HfPd14In intermetallic (P4/mmm, No. 123) by r2SCAN -> electric field gradient Vzz at Hf -5.55 ×10²¹ V/m², hafnium electric field gradient (EFG) asymmetry parameter 0.00, absolute value of the nuclear quadrupole coupling constant of hafnium 453 MHz, highest-frequency Hf NQR line 97.0 MHz, electric field gradient Vzz at In -1.00 ×10²¹ V/m², indium electric field gradient (EFG) asymmetry parameter 0.00
YAl intermetallic (Cmcm, No. 63) by r2SCAN -> electric field gradient Vzz at Y -4.92 ×10²¹ V/m², yttrium electric field gradient (EFG) asymmetry parameter 0.88
Ti3NiPd3As4 (Pm) by r2SCAN -> electric field gradient Vzz at Ni 0.73 ×10²¹ V/m², nickel electric field gradient (EFG) asymmetry parameter 0.16, absolute value of the nuclear quadrupole coupling constant of nickel 2.87 MHz, highest-frequency Ni NQR line 1.44 MHz
BiCuO6Te (P2/c, No. 13) by r²SCAN+U -> electric field gradient Vzz at Cu -14.9 ×10²¹ V/m², copper electric field gradient (EFG) asymmetry parameter 0.44, absolute value of the nuclear quadrupole coupling constant of copper 79.3 MHz, highest-frequency Cu NQR line 40.9 MHz
Pd4Pt4Al intermetallic (I4/mmm, No. 139) by r2SCAN -> electric field gradient Vzz at Pd 1.74 ×10²¹ V/m², absolute value of the nuclear quadrupole coupling constant of palladium 27.8 MHz, highest-frequency Pd NQR line 7.37 MHz, electric field gradient Vzz at Al 0.35 ×10²¹ V/m², aluminum electric field gradient (EFG) asymmetry parameter 0.00
KLaFe(CN)6 (P-31c) by r2SCAN -> electric field gradient Vzz at K 1.11 ×10²¹ V/m², potassium electric field gradient (EFG) asymmetry parameter 0.00, absolute value of the nuclear quadrupole coupling constant of potassium 1.62 MHz, highest-frequency K NQR line 0.811 MHz, electric field gradient Vzz at La 8.80 ×10²¹ V/m², lanthanum electric field gradient (EFG) asymmetry parameter 0.00
C5H4OS3 (P21/c) by r²SCAN+rVV10 -> electric field gradient Vzz at O -11.9 ×10²¹ V/m², oxygen electric field gradient (EFG) asymmetry parameter 0.31, absolute value of the nuclear quadrupole coupling constant of oxygen 7.39 MHz, highest-frequency O NQR line 2.18 MHz
CuFeGa2Hf2Ir2 (P-4m2, No. 115) by r2SCAN -> electric field gradient Vzz at Cu -0.16 ×10²¹ V/m², copper electric field gradient (EFG) asymmetry parameter 0.00, absolute value of the nuclear quadrupole coupling constant of copper 0.836 MHz, highest-frequency Cu NQR line 0.418 MHz, electric field gradient Vzz at Ga -1.19 ×10²¹ V/m², gallium electric field gradient (EFG) asymmetry parameter 0.63
Ir2MnAl intermetallic (P4/mmm, No. 123) by r2SCAN -> electric field gradient Vzz at Mn -1.89 ×10²¹ V/m², manganese electric field gradient (EFG) asymmetry parameter 0.00, absolute value of the nuclear quadrupole coupling constant of manganese 15.0 MHz, highest-frequency Mn NQR line 4.51 MHz, electric field gradient Vzz at Al 0.46 ×10²¹ V/m², aluminum electric field gradient (EFG) asymmetry parameter 0.00
NaAgZrTe3 (P21/m) by r²SCAN+rVV10 -> electric field gradient Vzz at Zr -3.56 ×10²¹ V/m², zirconium electric field gradient (EFG) asymmetry parameter 0.40, absolute value of the nuclear quadrupole coupling constant of zirconium 15.1 MHz, highest-frequency Zr NQR line 4.41 MHz
COSc2 (R-3m, No. 166) by r2SCAN -> electric field gradient Vzz at Sc 1.02 ×10²¹ V/m², scandium electric field gradient (EFG) asymmetry parameter 0.00, absolute value of the nuclear quadrupole coupling constant of scandium 5.40 MHz, highest-frequency Sc NQR line 1.16 MHz, electric field gradient Vzz at C 0.25 ×10²¹ V/m², carbon electric field gradient (EFG) asymmetry parameter 0.00
FrIn5S8 (C2/m) by r2SCAN -> electric field gradient Vzz at Fr -16.0 ×10²¹ V/m², francium electric field gradient (EFG) asymmetry parameter 0.92
MgRuGa2 intermetallic (P2_1/c, No. 14) by r2SCAN -> electric field gradient Vzz at Mg -1.55 ×10²¹ V/m², magnesium electric field gradient (EFG) asymmetry parameter 0.73, absolute value of the nuclear quadrupole coupling constant of magnesium 7.46 MHz, highest-frequency Mg NQR line 2.06 MHz, electric field gradient Vzz at Ru -5.29 ×10²¹ V/m², ruthenium electric field gradient (EFG) asymmetry parameter 0.08
MgPdPtCu intermetallic (Pmmm, No. 47) by r2SCAN -> electric field gradient Vzz at Mg 0.71 ×10²¹ V/m², magnesium electric field gradient (EFG) asymmetry parameter 0.69, absolute value of the nuclear quadrupole coupling constant of magnesium 3.44 MHz, highest-frequency Mg NQR line 0.957 MHz, electric field gradient Vzz at Pd -6.44 ×10²¹ V/m², palladium electric field gradient (EFG) asymmetry parameter 0.92
RhAu2Sn4 (C2/m) by r2SCAN -> electric field gradient Vzz at Rh 3.98 ×10²¹ V/m², rhodium electric field gradient (EFG) asymmetry parameter 0.92
BaYPd2P2 (P-3m1) by r2SCAN -> electric field gradient Vzz at P -4.25 ×10²¹ V/m², phosphorus electric field gradient (EFG) asymmetry parameter 0.00
lanthanum tin phosphide La2SnP (Cmcm, No. 63) by r²SCAN+rVV10 -> electric field gradient Vzz at Sn -19.7 ×10²¹ V/m², tin electric field gradient (EFG) asymmetry parameter 0.01, electric field gradient Vzz at P -2.69 ×10²¹ V/m², phosphorus electric field gradient (EFG) asymmetry parameter 0.06
As2Ca6PS (P2_1/c, No. 14) by r²SCAN+rVV10 -> electric field gradient Vzz at As -5.14 ×10²¹ V/m², arsenic electric field gradient (EFG) asymmetry parameter 0.76, absolute value of the nuclear quadrupole coupling constant of arsenic 38.7 MHz, highest-frequency As NQR line 21.1 MHz, electric field gradient Vzz at P 2.72 ×10²¹ V/m², phosphorus electric field gradient (EFG) asymmetry parameter 0.94
As2C2HfNb3 (P3m1, No. 156) by r2SCAN -> electric field gradient Vzz at Hf 4.50 ×10²¹ V/m², hafnium electric field gradient (EFG) asymmetry parameter 0.00, absolute value of the nuclear quadrupole coupling constant of hafnium 367 MHz, highest-frequency Hf NQR line 78.6 MHz
vanadium gallium silicide V5GaSi2 (I4/mcm, No. 140) by r2SCAN -> electric field gradient Vzz at Ga 2.17 ×10²¹ V/m², gallium electric field gradient (EFG) asymmetry parameter 0.00, absolute value of the nuclear quadrupole coupling constant of gallium 8.98 MHz, highest-frequency Ga NQR line 4.49 MHz, electric field gradient Vzz at Si 1.70 ×10²¹ V/m², silicon electric field gradient (EFG) asymmetry parameter 0.45
CuRhIrS4 (Imma) by r2SCAN -> electric field gradient Vzz at Cu 0.90 ×10²¹ V/m², copper electric field gradient (EFG) asymmetry parameter 0.78, absolute value of the nuclear quadrupole coupling constant of copper 4.80 MHz, highest-frequency Cu NQR line 2.63 MHz, electric field gradient Vzz at Rh -3.44 ×10²¹ V/m², rhodium electric field gradient (EFG) asymmetry parameter 0.14
manganese iridium silicide MnIrSi (P-62m, No. 189) by r2SCAN -> electric field gradient Vzz at Mn -2.19 ×10²¹ V/m², absolute value of the nuclear quadrupole coupling constant of manganese 17.5 MHz, highest-frequency Mn NQR line 5.07 MHz
lead magnesium tin bromide PbMgSn2Br8 (P2/m, No. 10) by r²SCAN+rVV10 -> electric field gradient Vzz at Sn 1.62 ×10²¹ V/m², tin electric field gradient (EFG) asymmetry parameter 0.89
barium calcium iridium oxide Ba3CaIrO6 (R-3c, No. 167) by r2SCAN -> electric field gradient Vzz at Ba -12.1 ×10²¹ V/m², barium electric field gradient (EFG) asymmetry parameter 0.94, absolute value of the nuclear quadrupole coupling constant of barium 69.1 MHz, highest-frequency Ba NQR line 39.3 MHz, electric field gradient Vzz at Ca -5.96 ×10²¹ V/m², calcium electric field gradient (EFG) asymmetry parameter 0.06